## Ni9Ga2As in P4/mmm
r2SCAN results
energy above hull: 14 meV/atom
cohesive energy: 4.45 eV/atom
states at Fermi level: 0.48 per eV per atom
unenhanced Sommerfeld coefficient: 13.4 mJ/(mol K²)
density: 9.27 g/cm³

## Ge1 O1 Ti3 in Cmcm
r2SCAN results
energy above hull: 6 meV/atom
cohesive energy: 5.70 eV/atom
states at Fermi level: 0.46 per eV per atom
unenhanced Sommerfeld coefficient: 5.45 mJ/(mol K²)
density: 5.79 g/cm³

## La6 Mg4 Pd13 in Im-3m
r2SCAN results
energy above hull: 3 meV/atom
cohesive energy: 4.46 eV/atom
states at Fermi level: 0.32 per eV per atom
unenhanced Sommerfeld coefficient: 17.5 mJ/(mol K²)
density: 8.05 g/cm³

## Ti2Fe3Sb2 in R3m
r2SCAN results
energy above hull: 101 meV/atom
cohesive energy: 4.29 eV/atom
states at Fermi level: 0.20 per eV per atom
unenhanced Sommerfeld coefficient: 3.29 mJ/(mol K²)
density: 7.89 g/cm³
formation energy with spin-orbit coupling: -0.221 eV/atom